monoclinic KNa2TlBr2Cl2 [#10]; PET-OMat-S+D3(BJ) (machine-learned potential); unit-cell volume (8 atoms) 229.2 Å³
hexagonal Li3OsIr2 [#194]; r²SCAN; unit-cell volume (12 atoms) 160.4 Å³
tetragonal Cu4GaNbO8 [#119]; PET-OMat-S (machine-learned potential); unit-cell volume 339.6 Å³; number of formula units Z 2; volume per atom 12.13 Å³
tetragonal ScMn2Al4 [#139]; GGA-PBEsol; unit-cell volume 206.5 Å³; number of formula units Z 2
orthorhombic Ti3Ag5 [#38]; WC; unit-cell volume (16 atoms) 265.9 Å³
rhombohedral Tl2PbO2 [#166]; GGA-PBEsol; unit-cell volume (hexagonal axes) 308.0 Å³; number of atoms in the cell 15
rhombohedral In4GaP3As2 [#160]; GGA-PBEsol; unit-cell volume (hexagonal axes) 762.5 Å³; number of formula units Z 3; volume per atom 25.42 Å³
tetragonal trivanadium silicide [#86]; GGA-PBEsol; unit-cell volume 419.5 Å³; number of atoms in the cell 32
C3Ge12Si [R3m]; GGA-PBEsol; unit-cell volume (hexagonal axes, 48 atoms) 878.3 Å³
D022 tantalum trialuminide; r²SCAN; unit-cell volume (8 atoms) 125.5 Å³
monoclinic Rb3Sc3TeSe5 [#8]; r²SCAN+D3(BJ)-ATM; unit-cell volume 677.4 Å³; number of formula units Z 2
monoclinic zirconium titanate [#4]; PET-OMat-S (machine-learned potential); unit-cell volume (12 atoms) 131.9 Å³
Gd3GaP3 [Pnma]; PBE+U; unit-cell volume (Z = 4) 642.9 Å³
hexagonal Hf2GaN [#194]; PET-OMat-S (machine-learned potential); unit-cell volume 124.6 Å³; number of atoms in the cell 8
CrFePt2 [P4/mmm]; r²SCAN; unit-cell volume 56.84 Å³; number of formula units Z 1
triclinic AgCuCdSnSe3S [#1]; PET-OMat-S (machine-learned potential); unit-cell volume 208.7 Å³; number of formula units Z 1; volume per atom 26.08 Å³
NaLi2PtH3 [P4/mmm]; GGA-PBEsol; unit-cell volume 75.67 Å³; number of atoms in the cell 7; volume per atom 10.81 Å³
hauerite (manganese disulphide); r²SCAN+D3 (remark: D3 may have made this false); unit-cell volume 217.1 Å³; number of formula units Z 4
triclinic Bi2MnF12 [#1]; r²SCAN+U; unit-cell volume 200.9 Å³; number of formula units Z 1
monoclinic silver indium tungsten oxide [#13]; r²SCAN; unit-cell volume 302.2 Å³; number of atoms in the cell 24; volume per atom 12.59 Å³
tetragonal TaCo3Zn2 [#123]; HSEsol (remark: doubtful: the cell isn't fully relaxed); unit-cell volume (6 atoms) 80.21 Å³
tetragonal HfTiNbPd [#99]; r²SCAN; unit-cell volume 70.56 Å³; number of atoms in the cell 4
trigonal EuSiSb2 [#156]; GGA-PBEsol; unit-cell volume 123.8 Å³; number of atoms in the cell 4; volume per atom 30.96 Å³
orthorhombic SrZn2Al5 [#71]; r²SCAN; unit-cell volume 305.3 Å³; number of atoms in the cell 16; volume per atom 19.08 Å³